Within mBEEF, monoclinic KS3 (C2, no. 5) is found to have a conventional cell volume of 515.1 Å³ and a number of atoms in the cell of 16.
rhombohedral InB2AlSb4 (R3m, no. 160) was studied in DFT (r2SCAN), where its cell volume (hexagonal axes) equals 597.8 Å³ and its number of formula units Z equals 3.